Crystal & Symmetry & Functional & Electrons per atom (filled shells, Pa 6d) & Band centre from the valence band top (filled shells, Pa 6d) [eV] & Electrons per atom (filled shells, Pa 5f) & Band centre from the valence band top (filled shells, Pa 5f) [eV] & Electrons per atom (filled shells, O 2p) & Band centre from the valence band top (filled shells, O 2p) [eV] \\
\hline
PaON & Pnma & r2SCAN meta-GGA & 1.7 & -3.58 & 1.5 & -1.78 & 4.6 & -3.45 \\